First-principles data

Q: What does r2SCAN+rVV10 shifted to the HSE06 gap give for GaTeF (space group No. 6)?
A: The direct absorption onset at α = 1 μm⁻¹ is 2.97 eV, the theoretical absorption onset energy minus bandgap is 0.09 eV, the direct absorption onset at α = 10 μm⁻¹ is 3.58 eV, the optical absorption coefficient for vertical transitions at a wavelength of 589 nm is 0.00 per μm and the ideal solar cell efficiency for a 0.5 μm thick absorber with direct absorption only is 4.6 %.

Q: What does r2SCAN shifted to the HSE06 gap give for SmMoO4Cl (space group No. 12) (remark: 4f levels left out)?
A: The direct absorption onset at α = 1 μm⁻¹ is 4.53 eV, the theoretical absorption onset energy minus bandgap is 0.62 eV, the direct absorption onset at α = 10 μm⁻¹ is 5.14 eV, the optical absorption coefficient for vertical transitions at a wavelength of 589 nm is 0.00 per μm and the ideal solar cell efficiency for a 0.5 μm thick absorber with direct absorption only is 0.0 %.

Q: What does r2SCAN shifted to the HSE06 gap give for AgReO4 (space group Pmn21)?
A: The direct absorption onset at α = 1 μm⁻¹ is 4.14 eV, the theoretical absorption onset energy minus bandgap is 0.26 eV, the direct absorption onset at α = 10 μm⁻¹ is 4.17 eV, the optical absorption coefficient for vertical transitions at a wavelength of 589 nm is 0.00 per μm and the ideal solar cell efficiency for a 0.5 μm thick absorber with direct absorption only is 0.0 %.

Task: estimate the r2SCAN shifted to the HSE06 gap result for ordered K1.5Li0.5MoO4 (space group No. 164).
Answer: direct absorption onset at α = 1 μm⁻¹ 6.01 eV, theoretical absorption onset energy minus bandgap 0.06 eV, direct absorption onset at α = 10 μm⁻¹ 6.11 eV, optical absorption coefficient for vertical transitions at a wavelength of 589 nm 0.00 per μm and ideal solar cell efficiency for a 0.5 μm thick absorber with direct absorption only 0.0 %

Task: estimate the r2SCAN shifted to the HSE06 gap result for CsZr2(AsO4)3 (space group No. 167).
Answer: direct absorption onset at α = 1 μm⁻¹ 6.67 eV, theoretical absorption onset energy minus bandgap 0.06 eV, direct absorption onset at α = 10 μm⁻¹ 6.75 eV, optical absorption coefficient for vertical transitions at a wavelength of 589 nm 0.00 per μm and ideal solar cell efficiency for a 0.5 μm thick absorber with direct absorption only 0.0 %

Q: What does r2SCAN shifted to the HSE06 gap+SOC give for ordered CaI1.5Cl0.5 (space group No. 12)?
A: The direct absorption onset at α = 1 μm⁻¹ is 5.02 eV, the theoretical absorption onset energy minus bandgap is 0.53 eV, the direct absorption onset at α = 10 μm⁻¹ is 5.32 eV, the optical absorption coefficient for vertical transitions at a wavelength of 589 nm is 0.00 per μm and the ideal solar cell efficiency for a 0.5 μm thick absorber with direct absorption only is 0.0 %.

Q: What does r2SCAN+U shifted to the HSE06 gap give for Na5Co2O5 (space group No. 15)?
A: The direct absorption onset at α = 1 μm⁻¹ is 3.03 eV, the theoretical absorption onset energy minus bandgap is 0.06 eV, the optical absorption coefficient for vertical transitions at a wavelength of 589 nm is 0.00 per μm and the ideal solar cell efficiency for a 0.5 μm thick absorber with direct absorption only is 4.0 %.

Task: estimate the r2SCAN shifted to the HSE06 gap result for Rb2PbU3O12 (space group No. 166).
Answer: direct absorption onset at α = 1 μm⁻¹ 3.49 eV, theoretical absorption onset energy minus bandgap 0.38 eV, direct absorption onset at α = 10 μm⁻¹ 3.58 eV, optical absorption coefficient for vertical transitions at a wavelength of 589 nm 0.00 per μm and ideal solar cell efficiency for a 0.5 μm thick absorber with direct absorption only 1.4 %